Simulation summary

Task: estimate the r2SCAN+U result for InGaUBr6 (space group P-31c).
Answer: unit cell volume (18 atoms) 690.3 Å³

Task: estimate the LDA result for BCo (space group P-6m2).
Answer: unit cell volume 15.86 Å³ and number of formula units Z 1

Task: estimate the r²SCAN result for AgCl6CsGe2 (space group Pa-3).
Answer: conventional cell volume (40 atoms) 1222 Å³ and volume per atom 30.55 Å³

Q: What does r²SCAN give for CrS (space group Cmcm)?
A: The conventional cell volume (Z = 4) is 128.6 Å³.

Q: What does r²SCAN give for BaGaAlTe4 (space group P4/nbm)?
A: The cell volume is 501.7 Å³ and the number of formula units Z is 2.

Q: What does r²SCAN give for GeO2 (space group I41/amd)?
A: The conventional cell volume (Z = 4) is 124.0 Å³.

Q: What does SevenNet-l3i5 (machine-learned potential) give for Ba3O8Sr3Zr (space group C2/m)?
A: The volume of the conventional unit cell (30 atoms) is 594.6 Å³.

Q: What does GGA-PBE give for Rb2TlScCl6 (space group Fm-3m)?
A: The cell volume (Z = 4) is 1377 Å³.

Q: What does HSE06 give for Al6Co5Pt (space group Cmmm) (remark: doubtful)?
A: The unit-cell volume is 296.7 Å³, the number of formula units Z is 2 and the volume per atom is 12.36 Å³.

Q: What does LDA give for Co3Mn (space group Pm-3m) (remark: doubtful)?
A: The unit cell volume is 38.59 Å³ and the number of formula units Z is 1.

Task: estimate the GGA-PBEsol result for AlNi4PPd (space group P4/mmm).
Answer: unit cell volume 82.46 Å³ and number of atoms in the cell 7

Q: What does GGA-PBEsol give for BiCaPd6 (space group Cmmm)?
A: The volume of the unit cell is 797.1 Å³ and the number of atoms in the cell is 48.

Q: What does rev-vdW-DF2 give for GeS4Se6Sn4 (space group P3m1)?
A: The unit cell volume (15 atoms) is 363.7 Å³ and the volume per atom is 24.25 Å³.

Task: estimate the RPBE result for AlBN2 (space group P-4m2).
Answer: volume of the conventional unit cell (4 atoms) 32.93 Å³

Q: What does r2SCAN+D3(BJ)-ATM give for HfO4Zr (space group Cmmm)?
A: The cell volume (12 atoms) is 151.9 Å³ and the volume per atom is 12.66 Å³.

Task: estimate the r²SCAN result for Ca3Sb4O13 (space group R3m).
Answer: unit-cell volume (hexagonal axes) 826.2 Å³ and number of atoms in the cell 60